{"formula": "Cs3BP2", "sg": "C2/c", "case": "calculated at 300 K", "xc": "r2SCAN+rVV10", "frequency below which phonons contribute 50% of κ_L [cm^-1]": 20, "frequency below which phonons contribute 90% of κ_L [cm^-1]": 52}
{"formula": "vanadium gallium carbide (V2GaC)", "sg": "P63/mmc", "case": "calculated at 300 K", "xc": "r2SCAN", "frequency below which phonons contribute 50% of κ_L [cm^-1]": 136, "frequency below which phonons contribute 90% of κ_L [cm^-1]": 266}